r²SCAN+rVV10 run on La8SiAs5 (#82) finished: energy above hull (E_hull) = 16 meV atom⁻¹, cohesion energy = 5.28 eV per atom, density of states at the Fermi level = 1.03 per eV per atom, band-structure Sommerfeld coefficient γ_band = 34.0 mJ/(mol K²), crystal density = 6.46 g/cm³
r²SCAN run on Mg6AlSn (#123) finished: energy above hull (E_hull) = 37 meV atom⁻¹, cohesion energy = 2.21 eV per atom, density of states at the Fermi level = 0.37 per eV per atom, band-structure Sommerfeld coefficient γ_band = 6.96 mJ/(mol K²), crystal density = 2.82 g/cm³, formation enthalpy with spin-orbit coupling = -0.066 eV per atom
r²SCAN run on MgPdCuAl (#216) finished: energy above hull (E_hull) = 35 meV atom⁻¹, cohesion energy = 3.84 eV per atom, density of states at the Fermi level = 0.28 per eV per atom, band-structure Sommerfeld coefficient γ_band = 2.64 mJ/(mol K²), crystal density = 6.39 g/cm³
r²SCAN+rVV10 run on Ba4AsSeBr2 (#10) finished: energy above hull (E_hull) = 0.0 meV atom⁻¹, cohesion energy = 4.25 eV per atom, density of states at the Fermi level = 0.29 per eV per atom, band-structure Sommerfeld coefficient γ_band = 5.52 mJ/(mol K²), crystal density = 4.90 g/cm³
r²SCAN run on Ca2Rh3PdGa4 (#115) finished: energy above hull (E_hull) = 7 meV atom⁻¹, cohesion energy = 4.36 eV per atom, density of states at the Fermi level = 0.38 per eV per atom, band-structure Sommerfeld coefficient γ_band = 8.9 mJ/(mol K²), crystal density = 7.09 g/cm³
r²SCAN+rVV10 run on Ba3SiP3 (#64) finished: energy above hull (E_hull) = 118 meV atom⁻¹, cohesion energy = 4.22 eV per atom, density of states at the Fermi level = 0.51 per eV per atom, band-structure Sommerfeld coefficient γ_band = 8.47 mJ/(mol K²), crystal density = 4.32 g/cm³
r²SCAN run on La3PdC (C2/m) finished: energy above hull (E_hull) = 52 meV atom⁻¹, cohesion energy = 5.12 eV per atom, density of states at the Fermi level = 0.85 per eV per atom, band-structure Sommerfeld coefficient γ_band = 10.00 mJ/(mol K²), crystal density = 6.69 g/cm³
r²SCAN run on NiRh2In3 (#164) finished: energy above hull (E_hull) = 62 meV atom⁻¹, cohesion energy = 4.15 eV per atom, density of states at the Fermi level = 0.50 per eV per atom, band-structure Sommerfeld coefficient γ_band = 7.08 mJ/(mol K²), crystal density = 10.47 g/cm³